DFT-HSE06 gives substitutional C on the Al site in a-Zr2Al2O7 (remark: this method missed its lab check; a learned potential made the glass) a standard deviation of the vertical 0 → +1 trap level above the valence band edge, taken over sites of 0.70 eV. r²SCAN+U gives manganese hexafluorozirconate (space group No. 148) (temp. 300 K) a median mean free path (MFP) of heat-conducting phonons of 2.0 nm, a v_median of heat-carrying phonons of 2.1 km/s and a κ-weighted median phonon relaxation time of 0.90 ps. DFT-r2SCAN predicts that YNiSb2 (space group P4/nmm) has a ħω_p (intraband, unscreened) of 4.27 eV, an unscreened plasma energy (minimum over polarisation directions) of 2.47 eV, a lowest-energy plasmon of 15.52 eV, a −ε1/ε2 at 633 nm of 0.11, a total solar absorptance of an opaque surface of 40 % and a T_lum (film thickness 10 nm) of 34 %. DFT-r2SCAN predicts that Pd3Pt12Cu (space group No. 123) has a bare plasma frequency ωpl of 5.41 eV, a Fermi velocity vF (rms) of 3.50 ×10⁵ m/s, a figure of merit ρ0λ of 6.94 ×10⁻¹⁶ Ω m², a minimum plasma frequency of 4.81 eV, a Drude plasma energy (maximum over directions) of 5.69 eV and a product of bulk resistivity and mean free path (ρ0λ) along the optimal axis of 6.30 ×10⁻¹⁶ Ω m². DFT-r2SCAN gives HfFe5 (space group F-43m) a net magnetic moment μ of 1.95 μB/atom. DFT-r2SCAN predicts that Zn3Ga2Se6 (space group No. 146) has a maximum longitudinal piezoelectric stress coefficient of 0.11 C/m2, a longitudinal piezoelectric d constant maximised over direction of 1.6 pC/N, a maximum shear piezoelectric charge constant of 2.6 pC/N, a hydrostatic charge coefficient dh (absolute value) of 1.9 pC/N, a longitudinal g_max of 18.7 mV m/N and a maximum thickness-mode electromechanical coupling coefficient k_t² of 0.2 %. r²SCAN+rVV10 predicts that TlPHSe3 (space group No. 12) has a hull distance of 13 meV/atom, a crystal binding energy relative to isolated atoms of 2.93 eV atom⁻¹, a density of 5.39 g/cm^3 and a formation energy E_f calculated with spin–orbit coupling (SOC) of -0.177 eV atom⁻¹. r²SCAN+D3(BJ) predicts that Nb2CSe2 (space group R-3m) (started as C2/m) has a V/N of 17.3 Å^3/atom. DFT-r2SCAN predicts that the (20-25) facet of Y2Pt3Cu (space group No. 166) (remark: perhaps lowered by a distortion) has a specific surface energy of 1.47 J/m². DFT-r2SCAN predicts that Sr3Pt3Zn2 (space group No. 63) has a wavelength of the reflectance dip of 400 nm and a reflectance at the dip minimum of 42 %. r²SCAN with hybrid band edges predicts that a-Ho0.9Ga0.1O1.5 deposited on GaN (remark: a learned potential made the glass; 4f levels left out) has a valence band discontinuity (barrier for holes) of 0.953 eV. DFT-PBEsol predicts that Pb2Sn2SeSTe2 (space group P2/m) has a V/N of 29.0 Å^3/atom. DFT-r2SCAN predicts that CaAgIn (space group No. 62) has a hyperbolic window width of 0.00 eV and a mean imaginary part of the interband dielectric function from 800 to 2500 nm of 36. DFT-HSE06 predicts that a complex of substitutional Hf on the Al site and substitutional Zr on the Al site in alpha-aluminium oxide (space group No. 167) has an Eb (energy cost of separating the pair) for Fermi level at the valence band maximum of -0.34 eV, an Eb (energy cost of separating the pair) for Fermi level in the middle of the gap of -0.34 eV and an Eb (energy cost of separating the pair) for neutral pair from neutral constituents of 1.63 eV. DFT-r2SCAN predicts that NbIrCuIn (space group No. 216) has a calculated direct band gap with SOC of 0.94 eV. r²SCAN+U gives Cr5(PO4)4 (space group No. 2) a Weiss temperature of -36 K. DFT-r2SCAN predicts that double perovskite Gd2ZnTiO6 has a root-mean-square displacement of Gd along one axis at 0 K of 0.032 Å, a root-mean-square displacement of Zn along one axis at 0 K of 0.041 Å, a root-mean-square displacement of Ti along one axis at 0 K of 0.038 Å and a root-mean-square displacement of O along one axis at 0 K of 0.056 Å. r²SCAN+rVV10 gives CrNbSe4 (space group No. 10) a calculated band gap of 0.00 eV. DFT-r2SCAN predicts that CuSe2O5 (space group P21/c) has a ΔE to next VB (same spin) of 0.01 eV. DFT-r2SCAN gives a Ti2Ga3/Ge(001) stack an interfacial energy γ of 0.79 J/m². r²SCAN shifted to the HSE06 gap gives Na2SnF4 (space group No. 15) a n(0) of 1.58, a high-frequency relative permittivity of 2.50, a RI at 589 nm of 1.61, a zero-frequency electronic birefringence Δn(0) of 0.027, a Δn at 589 nm of 0.032 and an Abbe value of 28. r²SCAN+rVV10 shifted to the HSE06 gap predicts that Tl2Pm2US6 (space group C2/m) has a n(0) of 2.31, a high-frequency relative permittivity of 5.34, a RI at 589 nm of 2.42, a zero-frequency electronic birefringence Δn(0) of 0.073, a Δn at 589 nm of 0.098 and a photon energy at which the direct absorption coefficient reaches 1 μm⁻¹ of 2.65 eV. DFT-r2SCAN gives LaNiIn3 (space group No. 62) a 5s-projected electron count per In site in the occupied bands of 1.1, an occupied In 5s band center relative to the Fermi level of -5.57 eV, a 5p-projected electron count per In site in the occupied bands of 2.1 and an occupied In 5p band center relative to the Fermi level of -2.79 eV. r²SCAN+U gives La2CoGaO6 (space group R-3) (at 300 K) an ω at 50% κph accumulation of 87 cm-1 and an ω at 90% κph accumulation of 332 cm-1. DFT-r2SCAN predicts that La3Mg7Ag2 (space group R-3m) has a C_abs/V of a small sphere in water (400–700 nm) of 23 μm²/μm³ and a C_abs/V of a small sphere in water (700–1350 nm) of 4.9 μm²/μm³. DFT-r2SCAN predicts that Ag2ScGaS4 (space group No. 82) has a stiffness matrix element C16 of 0.0 GPa. r²SCAN+U gives Ba8Fe8O21 (space group No. 1) a net magnetic moment μ of 0.00 μB/atom. DFT-HSE06 gives CaTa3ON5 (space group No. 45) an εs of 87.1. r²SCANh, of the electrons alone, at long wavelengths predicts that SrZn2O3 (space group No. 36) has a birefringence magnitude of 0.024 and an optical refractive index of 1.883. r²SCAN with HSE06 band edges gives a Co2Si/c-BN(001) stack (remark: this method failed its lab check) an n-type SBH of 3.48 eV and a p-type SBH of 2.30 eV. DFT-HSE06 gives a complex of substitutional Zr on the Hf site and an interstitial H atom in hafnium dioxide (space group No. 29) an Eb (energy cost of separating the pair) for (Zr(Hf)-H(i)) (q = +1) from Zr(Hf) (q = 0) + H(i) (q = +1) of 0.01 eV and an Eb (energy cost of separating the pair) for (Zr(Hf)-H(i)) (q = -1) from Zr(Hf) (q = 0) + H(i) (q = -1) of 0.06 eV. DFT-r2SCAN predicts that the (20-21) facet of ZnSc3N2 (space group No. 194) (remark: perhaps lowered by a distortion) has a specific surface energy of 1.33 J/m².